Calculated properties

With DFT (r2SCAN), we obtain for MnSr₂NaH₆ [Fm3̄m] a splitting of the top two valence bands of 0.00 eV. Calculations on substitutional Fe on the Ca site in dicalcium stannide (Ca₂Sn) [Pnma] (4c site (0.16, 0.25, 0.57), most favorable growth conditions for this defect) with r2SCAN with HSE06 band edges yield a ΔEf(q = +1) with the Fermi energy at the VBM of 1.75 eV, a ΔEf(q = 0) with the Fermi energy at the VBM of 1.69 eV and a ΔEf(q = -1) with the Fermi energy at the VBM of 1.90 eV. Calculations on sodium strontium orthoborate (NaSrBO₃) [P2₁/c] (temperature: 300 K) with DFT (r2SCAN) yield a lattice thermal conductivity along the a axis of 1.9 W/m·K, a κ_lat (b axis) of 1.7 W/m·K and a lattice part of the thermal conductivity along c of 1.8 W/m·K. With HSE06 + SOC, we obtain for free holes in beta-Zr₂N₂S a Seebeck coefficient at 900 K and a carrier concentration of 1e+18 cm⁻³ of 534 μV/K, a Seebeck coefficient at 900 K and a carrier concentration of 1e+19 cm⁻³ of 338 μV/K and a Seebeck coefficient at 900 K and a carrier concentration of 1e+20 cm⁻³ of 153 μV/K. With G₀W₀@r2SCAN, we obtain for SnCu₄Mg [F4̄3m] a hot-electron lifetime at 2 eV (G0W0) of 18.2 fs, an inelastic mean free path (IMFP) of 2 eV electrons from G₀W₀ of 18.0 nm, an inelastic mean free path (IMFP) of 5 eV electrons from G₀W₀ of 3.9 nm, a quasihole lifetime at 2 eV from one-shot GW of 24.0 fs and a hole IMFP at 2 eV (G0W0) of 4.5 nm. With DFT (r2SCAN), we obtain for PtPd₃Co₂ [C2/m] a density of states at the Fermi level with spin-orbit coupling of 0.78 per eV per atom. Calculations on TlInF3 [C2/m] with DFT (r2SCAN) yield a shortest nearest-neighbor distance of 2.109 angstrom. Calculations on Hf4Fe2In5 [P2/m] with r2SCAN + SOC yield a spin magnetization μ₀M of 0.09 T. Calculations on HgAsP [P1] with r2SCAN shifted to the HSE06 gap yield a calculated absorption threshold measured from the band-gap energy of 0.32 eV, a direct-transition absorption onset at α = 10 × 10⁴ cm⁻¹ of 1.33 eV, an optical absorption coefficient for vertical transitions at a wavelength of 589 nm of 53 per μm and an ideal PCE at 0.5 μm absorber thickness (direct transitions only) of 11.2 %. Calculations on an isolated Mg solute atom in Sn₂Ni₄Sr [I4/mcm] with DFT (r2SCAN) (remark: it replaces Sr) yield a solution energy referenced to the solute chemical potential at saturation of 0.51 eV and a solute misfit volume of -9.4 Å³ per solute atom. With DFT (r2SCAN), we obtain for TcNa₂F₇ [C2/c] a Tc 4d PDOS per atom integrated over occupied states of 4.2, an occupied Tc 4d band center relative to the valence band maximum of -4.48 eV, a F 2p PDOS per atom integrated over occupied states of 5.6 and an occupied F 2p band center relative to the valence band maximum of -3.69 eV. With DFT (r2SCAN), we obtain for beryllium (Be) [P6₃/mmc] an enthalpy of formation of 0.00 eV/atom.